r2SCAN+rVV10 run on C13H8Co2MoO7 (P-1) finished: electric field gradient (EFG) V_zz at molybdenum nuclei = 11.4 ×10²¹ V/m², Mo quadrupolar asymmetry parameter η_Q = 0.21, size of the Mo NMR quadrupolar coupling C_Q = 6.06 MHz, highest nuclear quadrupole resonance frequency of molybdenum = 1.80 MHz
r2SCAN+rVV10 run on C10H13BrO4S (P-1) finished: electric field gradient (EFG) V_zz at sulfur nuclei = 1.03 ×10²¹ V/m², S quadrupolar asymmetry parameter η_Q = 0.93, size of the S NMR quadrupolar coupling C_Q = 1.72 MHz, highest nuclear quadrupole resonance frequency of sulfur = 0.978 MHz, electric field gradient (EFG) V_zz at bromine nuclei = 77.5 ×10²¹ V/m², Br quadrupolar asymmetry parameter η_Q = 0.03
r2SCAN run on PrZnSn (P63/mmc) finished: electric field gradient (EFG) V_zz at zinc nuclei = 2.21 ×10²¹ V/m², Zn quadrupolar asymmetry parameter η_Q = 0.00, size of the Zn NMR quadrupolar coupling C_Q = 6.51 MHz, highest nuclear quadrupole resonance frequency of zinc = 1.95 MHz, electric field gradient (EFG) V_zz at tin nuclei = -5.29 ×10²¹ V/m², Sn quadrupolar asymmetry parameter η_Q = 0.00
r2SCAN+rVV10 run on PuBr2Cl2 (Cmmm) finished: electric field gradient (EFG) V_zz at bromine nuclei = -16.9 ×10²¹ V/m², Br quadrupolar asymmetry parameter η_Q = 0.17, size of the Br NMR quadrupolar coupling C_Q = 126 MHz, highest nuclear quadrupole resonance frequency of bromine = 63.3 MHz, electric field gradient (EFG) V_zz at chlorine nuclei = 4.16 ×10²¹ V/m², Cl quadrupolar asymmetry parameter η_Q = 0.85
r2SCAN run on Ti2TaPt (P42/mmc) finished: electric field gradient (EFG) V_zz at titanium nuclei = 3.48 ×10²¹ V/m², Ti quadrupolar asymmetry parameter η_Q = 0.41, size of the Ti NMR quadrupolar coupling C_Q = 20.8 MHz, highest nuclear quadrupole resonance frequency of titanium = 4.37 MHz, electric field gradient (EFG) V_zz at tantalum nuclei = 18.9 ×10²¹ V/m², Ta quadrupolar asymmetry parameter η_Q = 0.00
r2SCAN run on LaPdCu (C2/m) finished: electric field gradient (EFG) V_zz at lanthanum nuclei = 4.25 ×10²¹ V/m², La quadrupolar asymmetry parameter η_Q = 0.38, size of the La NMR quadrupolar coupling C_Q = 21.2 MHz, highest nuclear quadrupole resonance frequency of lanthanum = 4.47 MHz, electric field gradient (EFG) V_zz at palladium nuclei = 7.85 ×10²¹ V/m², Pd quadrupolar asymmetry parameter η_Q = 0.25
r2SCAN run on CaSeO4 (P6422) finished: electric field gradient (EFG) V_zz at oxygen nuclei = 16.7 ×10²¹ V/m², O quadrupolar asymmetry parameter η_Q = 0.09, size of the O NMR quadrupolar coupling C_Q = 10.3 MHz, highest nuclear quadrupole resonance frequency of oxygen = 3.10 MHz
r2SCAN+rVV10 run on Ba2CuSb3 (Fmmm) finished: electric field gradient (EFG) V_zz at copper nuclei = -2.85 ×10²¹ V/m², Cu quadrupolar asymmetry parameter η_Q = 0.57, size of the Cu NMR quadrupolar coupling C_Q = 15.2 MHz, highest nuclear quadrupole resonance frequency of copper = 7.98 MHz
r2SCAN+rVV10 run on (NH4)2NbOF5 (C2/c) finished: electric field gradient (EFG) V_zz at niobium nuclei = -6.95 ×10²¹ V/m², Nb quadrupolar asymmetry parameter η_Q = 0.44, size of the Nb NMR quadrupolar coupling C_Q = 53.8 MHz, highest nuclear quadrupole resonance frequency of niobium = 8.82 MHz, electric field gradient (EFG) V_zz at oxygen nuclei = -3.56 ×10²¹ V/m², O quadrupolar asymmetry parameter η_Q = 0.38
r2SCAN+rVV10 run on SrAgSCl (R-3m) finished: electric field gradient (EFG) V_zz at silver nuclei = -0.56 ×10²¹ V/m², Ag quadrupolar asymmetry parameter η_Q = 0.00, electric field gradient (EFG) V_zz at strontium nuclei = 2.55 ×10²¹ V/m², Sr quadrupolar asymmetry parameter η_Q = 0.00, size of the Sr NMR quadrupolar coupling C_Q = 18.8 MHz, highest nuclear quadrupole resonance frequency of strontium = 3.13 MHz
r2SCAN run on BiOs2O6 (C2/c) finished: electric field gradient (EFG) V_zz at bismuth nuclei = -38.9 ×10²¹ V/m², Bi quadrupolar asymmetry parameter η_Q = 0.44, size of the Bi NMR quadrupolar coupling C_Q = 397 MHz, highest nuclear quadrupole resonance frequency of bismuth = 65.1 MHz
r2SCAN run on CaRhBi (Pnma) finished: electric field gradient (EFG) V_zz at calcium nuclei = 0.23 ×10²¹ V/m², Ca quadrupolar asymmetry parameter η_Q = 0.23, size of the Ca NMR quadrupolar coupling C_Q = 0.231 MHz, highest nuclear quadrupole resonance frequency of calcium = 0.049 MHz, electric field gradient (EFG) V_zz at rhodium nuclei = 6.35 ×10²¹ V/m², Rh quadrupolar asymmetry parameter η_Q = 0.15
r2SCAN run on Y2Pd3Au4 (C2/m) finished: electric field gradient (EFG) V_zz at yttrium nuclei = 2.07 ×10²¹ V/m², Y quadrupolar asymmetry parameter η_Q = 0.45
r2SCAN run on SrPt4Si12 (Im-3) finished: electric field gradient (EFG) V_zz at strontium nuclei = 0.00 ×10²¹ V/m², electric field gradient (EFG) V_zz at silicon nuclei = 1.83 ×10²¹ V/m², Si quadrupolar asymmetry parameter η_Q = 0.86
r2SCAN run on Ce2Fe17C3 (R-3m) finished: electric field gradient (EFG) V_zz at carbon nuclei = 0.21 ×10²¹ V/m², C quadrupolar asymmetry parameter η_Q = 0.27
r2SCAN run on Sr2Ga2Ge3 (Cmcm) finished: electric field gradient (EFG) V_zz at gallium nuclei = -2.71 ×10²¹ V/m², Ga quadrupolar asymmetry parameter η_Q = 0.18, size of the Ga NMR quadrupolar coupling C_Q = 11.2 MHz, highest nuclear quadrupole resonance frequency of gallium = 5.63 MHz